crystal  space group  functional  remark  result  experimental value
CrV<sub>2</sub>Te<sub>4</sub>  Cm, no. 8  r²SCAN  -  density ρ 6.35 g/cm3; energy relative to competing phases 2 meV/atom; energy of cohesion 3.69 eV per atom; N(E<sub>F</sub>) 0.35 per eV per atom  -
CuAl2-type Mn<sub>2</sub>B  -  r²SCAN  -  density ρ 7.30 g/cm3; energy relative to competing phases 40 meV/atom; energy of cohesion 4.49 eV per atom; N(E<sub>F</sub>) 0.30 per eV per atom  density 7.2 g/cm³ (CuAl2 type, directly measured, not X-ray, direct density measurement)
HgBe<sub>3</sub>O<sub>4</sub>  Pna2<sub>1</sub>, no. 33  r2SCAN+rVV10  -  density ρ 5.67 g/cm3; energy relative to competing phases 243 meV/atom; energy of cohesion 5.11 eV per atom  -
a-Ni<sub>48</sub>B<sub>29</sub>P<sub>23</sub> (at.%)  -  r²SCAN  a learned potential made the glass  density ρ 6.063 g/cm3; energy of formation from the elements -0.153 eV per atom  -
Ca2Mn3O8  C2/m  r²SCAN  -  density ρ 4.16 g/cm3; energy relative to competing phases -43 meV/atom; energy of cohesion 5.34 eV per atom  -
Cu4AgAl5  P4/mmm  r²SCAN  -  density ρ 6.006 g/cm3; mean nearest-neighbour (NN) spacing 2.603 angstrom  -
Ba<sub>8</sub>Se<sub>5</sub>S<sub>2</sub>  I4/mmm, no. 139  SCAN  -  density ρ 4.55 g/cm3; N(E<sub>F</sub>) 0.36 per eV per atom  -
CrZr<sub>15</sub>O<sub>32</sub>  P1, no. 1  r2SCAN0  -  density ρ 6.10 g/cm3; energy relative to competing phases 50 meV/atom  -
Sr<sub>2</sub>TiPt<sub>4</sub>Ga<sub>3</sub>  P-4m2, no. 115  r²SCAN  -  density ρ 10.2 g/cm3  -
Ba2PdGa  R3m  r2SCAN+rVV10  -  density ρ 4.92 g/cm3  -
Nb<sub>2</sub>WSi<sub>3</sub>C<sub>6</sub>  P3m1, no. 156  r²SCAN  -  density ρ 6.034 g/cm3; mean nearest-neighbour (NN) spacing 1.946 angstrom; lattice parameter a 3.190 angstrom; cell parameter along the c axis 16.43 angstrom; ⟨d<sub>NN</sub>⟩ (Nb site, 4-fold coordination) 2.080 angstrom  -
Bi<sub>8</sub>CrSb<sub>3</sub>S<sub>16</sub>Br<sub>4</sub>  C2/m, no. 12  r2SCAN+rVV10  -  density ρ 6.28 g/cm3; energy relative to competing phases 34 meV/atom; energy of cohesion 3.25 eV per atom  -
ScZrGeTe  R3m, no. 160  r²SCAN  -  density ρ 6.05 g/cm3; energy relative to competing phases 122 meV/atom; energy of cohesion 5.01 eV per atom; N(E<sub>F</sub>) 0.46 per eV per atom  -
CoPSe  P2<sub>1</sub>3, no. 198  r²SCAN  -  density ρ 6.44 g/cm3; energy of cohesion 3.99 eV per atom  CoPSe (pyrite type, high-pressure modification, Pa-3): density 6.29 g/cm³ (298 K, X-ray density)
Pt5Ag  P4/mmm  r²SCAN  -  density ρ 19.2 g/cm3  -
amorphous Fe59Zr17Si15Ta9  -  r²SCAN  a learned potential made the glass  density ρ 8.036 g/cm3; mean coordination number ⟨r⟩ 12.32; average bond distance 2.726 angstrom; energy of formation from the elements -0.115 eV per atom  -
CaNiScO<sub>4</sub>  P2<sub>1</sub>/c, no. 14  r2SCAN+U  -  density ρ 4.55 g/cm3; energy relative to competing phases 40 meV/atom  -
MgHf3Mo  Pm-3m  r²SCAN  -  density ρ 10.58 g/cm3; energy relative to competing phases 224 meV/atom; energy of cohesion 5.11 eV per atom; N(E<sub>F</sub>) 0.88 per eV per atom  -
RaThHg<sub>2</sub>Pb<sub>2</sub>  P-6m2, no. 187  r²SCAN  -  density ρ 10.67 g/cm3; energy of cohesion 2.81 eV per atom; N(E<sub>F</sub>) 0.121 per eV per atom  -
YAu<sub>2</sub>As<sub>2</sub>  P-3m1, no. 164  r²SCAN  -  density ρ 9.760 g/cm3; mean nearest-neighbour (NN) spacing 2.653 angstrom; lattice parameter a 4.399 angstrom; cell parameter along the c axis 6.424 angstrom; ⟨d<sub>NN</sub>⟩ (Au site, 4-fold coordination) 2.610 angstrom  -
amorphous Hf54Sc46 oxynitride with 50% N  -  r2SCAN+rVV10  a learned potential made the glass  density ρ 7.35 g/cm3  -
In3AlSb4  P-43m  r2SCAN+rVV10  -  density ρ 5.37 g/cm3; energy relative to competing phases 6 meV/atom; energy of cohesion 3.06 eV per atom  -
Hg<sub>2</sub>SnSe<sub>2</sub>  R-3m, no. 166  r2SCAN+rVV10  -  density ρ 9.04 g/cm3; energy of cohesion 2.30 eV per atom; N(E<sub>F</sub>) 0.42 per eV per atom  -
Bi<sub>4</sub>O<sub>2</sub>(SO<sub>4</sub>)S<sub>3</sub>  Cm, no. 8  r2SCAN+rVV10  -  density ρ 6.70 g/cm3; energy relative to competing phases 70 meV/atom; energy of cohesion 3.92 eV per atom  -
PdRu2O4  P2/m  r²SCAN  -  density ρ 6.55 g/cm3; energy relative to competing phases 300 meV/atom; energy of cohesion 4.73 eV per atom; N(E<sub>F</sub>) 0.48 per eV per atom  -
CaPuPb<sub>6</sub>  Fm-3m, no. 225  r²SCAN  -  density ρ 10.87 g/cm3; energy relative to competing phases 5 meV/atom; energy of cohesion 3.15 eV per atom  -
Fe<sub>68</sub>Si<sub>16</sub>B<sub>16</sub> metallic glass (at.%)  -  r²SCAN  a learned potential made the glass  density ρ 6.82 g/cm3  -
Sm<sub>2</sub>CuMnO<sub>6</sub>  P2<sub>1</sub>/c, no. 14  HSE06  -  density ρ 7.58 g/cm3; energy relative to competing phases -18 meV/atom  -
Cs2Ag2Cu2TaVTe8  P21  r2SCAN+rVV10  -  density ρ 5.89 g/cm3; energy relative to competing phases 26 meV/atom; energy of cohesion 3.62 eV per atom  -
amorphous Ti79Al21 oxide  -  r2SCAN+rVV10  a learned potential made the glass  density ρ 3.749 g/cm3; elastic modulus (E) 131.752 GPa; mean coordination of the cations 5.444; average bond distance 1.922 angstrom; energy of formation from the elements -3.270 eV per atom  -
Pt<sub>7</sub>Co  Fm-3m, no. 225  PBEsol  -  density ρ 20.25 g/cm3; mean nearest-neighbour (NN) spacing 2.744 angstrom; lattice parameter a 7.760 angstrom; ⟨d<sub>NN</sub>⟩ (Pt site, 12-fold coordination) 2.744 angstrom  -
BaAgSeF  P4/nmm, no. 129  HSE06  -  density ρ 6.311 g/cm3; mean nearest-neighbour (NN) spacing 2.712 angstrom; lattice parameter a 4.359 angstrom; cell parameter along the c axis 9.504 angstrom; ⟨d<sub>NN</sub>⟩ (Ag site, 4-fold coordination) 2.773 angstrom  -